VOF₃ [Pc, No. 7] | r²SCAN+rVV10 | electron effective mass along [001] 2.2 mₑ | electron effective mass along the b axis 15 mₑ
Ta₂Se₂S [P2₁/m, No. 11] | r²SCAN | elastic stiffness constant C11 134 GPa | elastic stiffness constant C12 42.8 GPa | elastic stiffness constant C13 57.8 GPa | elastic stiffness constant C22 176 GPa | elastic stiffness constant C23 58.0 GPa | elastic stiffness constant C33 157 GPa
YPt₃Al₉ [R32, No. 155] | r²SCAN | avg. Bader charge (Y) 1.58 e | avg. Bader charge (Al) 1.48 e
Tb4FeGa12 [Im-3m] | r²SCAN | absorption cross section per unit volume of a small sphere in water from 400 to 700 nm 11 μm²/μm³ | absorption cross section per unit volume of a small sphere in water from 700 to 1350 nm 3.8 μm²/μm³
BaAgAs [P6₃/mmc, No. 194] | r²SCAN+rVV10 (remark: without LO-TO splitting) | maximum zone-center phonon frequency (no LO-TO splitting) 165 cm-1
full-Heusler Ni₂HfSn, (100) surface plane, half a layer of Ni termination above HfSn | r²SCAN | surface energy per unit area 2.06 J/m²
ZnTiSb₂O₆ [P1, No. 1] | r²SCAN (remark: signs depend on the cell's orientation) | electro-optic tensor element r41 -4.26 pm/V | electro-optic tensor element r42 3.25 pm/V | electro-optic tensor element r23 2.12 pm/V | electro-optic tensor element r32 -1.79 pm/V | electro-optic tensor element r43 -1.49 pm/V | electro-optic tensor element r33 1.45 pm/V
RbZnIF₂ [Cmcm, No. 63] | r²SCAN+rVV10 | electron occupation of the 2p subshell per fluorine atom 5.8 | fluorine 2p band centre (filled states only, valence band top at zero) -4.04 eV
Sc₄NiPt₅ [C2/m, No. 12] | r²SCAN | electron occupation of the 3d subshell per scandium atom 1.8 | occupied Sc 3d band center relative to the Fermi level -2.76 eV | electron occupation of the 3d subshell per nickel atom 8.9 | occupied Ni 3d band center relative to the Fermi level -1.50 eV | electron occupation of the 5d subshell per platinum atom 9.0 | occupied Pt 5d band center relative to the Fermi level -3.62 eV
Y₂ScCu [P4mm, No. 99] | r²SCAN | absorption cross section per unit volume of a small sphere in water from 400 to 700 nm 26 μm²/μm³ | absorption cross section per unit volume of a small sphere in water from 700 to 1350 nm 6.8 μm²/μm³
Fe5AlH4 [P-3m1], double counting: fixed, bands: r2scan, kelvin: 600 | r²SCAN+DMFT at 600 K with a fixed double counting | magnetic-ion character at the poorer band edge in DMFT, set to 0 if gapless or if a wide band determines the gap 0.00 % | mean persistent Fe moment (DMFT) 1.14 μ_B
Mn3Si5 [P-4n2] | r²SCAN | Mn–Si nearest-neighbor distance 2.24 angstrom
Hf₂WCr₂Mo [C2/m, No. 12] | rVV10 (remark: doubtful: it includes the strain energy of another functional's geometry) | formation energy -0.09 eV/atom
Co₃CrO₈ [C2/m, No. 12] | r²SCAN+U+rVV10 shifted to the HSE06 gap | RI (long-wavelength limit) 2.71 | ε_∞ 7.36 | 589 nm refractive index 3.04 | zero-frequency electronic birefringence Δn(0) 0.681 | optical anisotropy Δn (589 nm) 0.858 | absorption threshold for vertical transitions at α = 1 μm⁻¹ 2.26 eV
Cu2ScGaO4 [P-3m1], Cu on Sc's site, in the growth that favours it most | r²SCAN with HSE06 band edges | charge-state -1 formation energy (E_F at the VB maximum) 1.49 eV | charge-state -2 formation energy (E_F at the VB maximum) 3.89 eV
KCuPaTe3 [Cmcm] | r²SCAN+rVV10 | maximum sphere-projected spin moment 1.07 μ_B
Na4Y2ScInS8 [C2/m], +1% biaxial strain in the (100) plane | Hartree-Fock | calculated E_gap 8.63 eV
amorphous La53Ti35Y12 oxide | r²SCAN+rVV10 (remark: a learned potential made the glass) | harmonic phonon specific heat at 500 K 0.475 J g⁻¹ K⁻¹ | harmonic phonon specific heat at 600 K 0.488 J g⁻¹ K⁻¹
V₂RhPt [P4/mmm, No. 123] | r²SCAN | CIELAB lightness L* 84 | a* 0.00 | b* value 0.00 | metric chroma C*_ab 1
GaAlN₂ [R3̄m, No. 166], at 4 gigapascals | r²SCAN-L | calculated E_gap 2.79 eV
RbCd₄AsP₂ [R3̄m, No. 166] | r²SCAN+rVV10 | incompressibility 45 GPa
CaCu4Si3 [P4/mmm] | r²SCAN | spectral width of the indefinite-permittivity range 0.00 eV | mean interband ε″ (800–2500 nm) 27
Pnma Co2Si(100) on I-42d AgGaTe2(110) | r²SCAN+rVV10 with HSE06 band edges (remark: this method failed a lab check: a barrier's change between two metals on one substrate) | electron injection barrier 0.40 eV | hole injection barrier 0.65 eV
Zr4TeSe3 [Pmm2] | HSE06 | incompressibility 121 GPa
Nb₃VO₁₀ [Pm, No. 6] | rev-vdW-DF2 | average electron effective mass 1.20 mₑ
Cs₄Y₃USe₈ [R3̄m, No. 166] | r²SCAN+rVV10 | principal EFG component V_zz at the Y site 1.57 ×10²¹ V/m² | Y quadrupolar asymmetry parameter η_Q 0.28
BaNiCl₅ [Immm, No. 71] | r²SCAN+U+rVV10 | electron effective mass along the b axis 0.80 mₑ
La₂CoO₄ [I4/mmm, No. 139] | HSE06 | formation energy -2.91 eV/atom
Sc6CoP2 [P-62m] | r²SCAN | ω_p 2.07 eV | rms band velocity at the Fermi level 2.47 ×10⁵ m/s | electrical resistivity times electron MFP 30.3 ×10⁻¹⁶ Ω m² | ħω_p,min 1.38 eV | ω_p,max 3.01 eV | best-axis ρλ 15.4 ×10⁻¹⁶ Ω m²
monoclinic ZrO2 [P21/c], La on Zr's site next to N on O's site | HSE06 (remark: the host may rearrange around La_Zr–N_O(+6); La_Zr–N_O(+6) may not be converged; shallow levels aren't counted) | maximum stable charge 6 e
Ca₂Pd₆Sb [C2/m, No. 12], (001) surface plane, 12.1 Å slab | v2-sregTM | electronic density of states near the Fermi level (within about 0.2 eV) 0.442 states/eV per atom
orthorhombic Bi₂Al₄O₉(001)/tetragonal Pb₂ZrTiO₆(110) [perovskite (100)] | r²SCAN+rVV10 | work of separation (WoS) 1.01 J/m² | minimum distance across the interface d_min 2.11 angstrom | dipole-induced potential shift at the interface -0.0631 eV